Computed values

SnAs2 (space group No. 62) by HSE06 → computed band gap 0.43 eV